r2SCAN+rVV10 shifted to the HSE06 gap predicts that GaTeCl (Pnnm, orthorhombic) has a refractive index at 589 nm for light polarized along a of 2.58, a refractive index at 589 nm for light polarized along b of 2.42 and a real part of the refractive index for E ∥ c at 589 nm of 2.80.